Y3Co2 [P-3m1] by GGA-PBEsol → cell volume (Z = 1) 105.1 Å³
As2C3Nb2Ta2 [P63/mmc, #194] by r²SCAN → cell volume 245.3 Å³, number of formula units Z 2, volume per atom 13.63 Å³
HfS3TeZr [Pm, #6] by HSE06+D3 → cell volume 305.3 Å³, number of formula units Z 2
Ru3V [Pm-3m, #221] by LDA → cell volume (4 atoms) 52.01 Å³, volume per atom 13.00 Å³
Fe3Sn [P63/mmc, #194] by CHGNet 0.3.0 (machine-learned potential) → cell volume 113.4 Å³, number of formula units Z 2, volume per atom 14.17 Å³
AlMnNb [P63/mmc, #194] by TM → cell volume 89.84 Å³, number of formula units Z 2
AuCuS [Cmcm] by HSE06 → cell volume 231.2 Å³, number of atoms in the cell 12
InSi [F-43m, #216] by PET-MAD-S 1.6 (machine-learned potential) → cell volume (8 atoms) 220.4 Å³